First-principles data

At the r2SCAN + spin-orbit coupling level, Cu2InAlTe4 [I-4] (remark: The undoped crystal's own electrons and holes change the coefficient by 10 μV/K or more up to 10¹⁸ per cm³ at 900 K, and the second set's often at heavier doping and lower temperature too. Those values hang on the gap, and on giving electrons and holes the same relaxation time. r2SCAN usually makes a gap too narrow. HSE06 gives these bands a gap of 1.34 eV) shows an intrinsic Seebeck coefficient at 600 K of -292 μV/K and an intrinsic Seebeck coefficient at 900 K of -161 μV/K.
At the HSE06 + spin-orbit coupling level, negative charge carriers (e⁻) in Ba2ZrGeO6 [Fm-3m] shows a peak thermoelectric power factor per relaxation time at 300 K of 18 ×10¹⁰ W/(m K² s), a peak thermoelectric power factor per relaxation time at 600 K of 52 ×10¹⁰ W/(m K² s) and a peak thermoelectric power factor per relaxation time at 900 K of 86 ×10¹⁰ W/(m K² s).
At the r2SCAN + spin-orbit coupling level, negative charge carriers (e⁻) in Na2MgB4N4H20 [I41/a] shows a thermopower at 900 K for a doping level of 1e+18 cm⁻³ of -659 μV/K, a thermopower at 900 K for a doping level of 1e+19 cm⁻³ of -461 μV/K, a thermopower at 900 K for a doping level of 1e+20 cm⁻³ of -265 μV/K and a thermopower at 900 K for a doping level of 1e+21 cm⁻³ of -83 μV/K.
According to r2SCAN+rVV10 with HSE06 band edges, Fm-3m LiF(100) on R-3m KPrS2(10-14) (remark: 4f levels left out) has a VBM of LiF relative to KPrS2 of -4.53 eV and a CBM of LiF relative to KPrS2 of 4.24 eV.
At the r2SCAN level, HfZr2NbO [P4/mmm] shows an electron occupation of the 2p subshell per oxygen atom of 4.8 and a centre of gravity of the occupied O 2p states with respect to the Fermi energy of -7.57 eV.
According to r2SCAN, the BaPdO3 (221) surface [Pm-3m] has a specific surface energy of 0.9 J/m^2.
At the r2SCAN+rVV10 level, the α-lead(II) oxide (001) surface [P4/nmm] (Pb termination above 2 O) shows a cleavage energy per unit area of 24.3 meV/Å² and a mean of the two principal surface stresses (tension positive) of 0.3 N/m.
According to r2SCAN, Ti3Mo5 [Amm2] has a density of states N(E) averaged over approximately EF ± 0.2 eV of 1.097 states/eV per atom.